{"formula": "Am(HF)(BF4)2F", "sg": "P21/m", "xc": "r²SCAN shifted to the HSE06 gap", "principal refractive index at 589 nm (axis inclined 33° to c)": 1.41, "n_b(589 nm)": 1.43, "RI at 589 nm (vibration direction 56° from a)": 1.43}
{"formula": "AgCd2AlTe4", "sg": "I-42m", "case": "at 1.5 GPa", "xc": "GGA-PBEsol", "volume per atom [A^3/atom]": 31}
{"formula": "PtCu2P2", "sg": "Cmc21", "xc": "r²SCAN+rVV10", "E_form [eV/atom]": -0.4}
{"formula": "Na3GaP2O8", "sg": "C2/m", "case": "cell parameters taken from Na3InP2O8", "xc": "r²SCAN", "wavenumber of the lowest-lying optical phonon at the Brillouin zone centre (negative if imaginary) [cm-1]": 78.40, "ε_∞ (isotropic average)": 2.615, "zero-frequency electronic refractive index (directional average)": 1.617}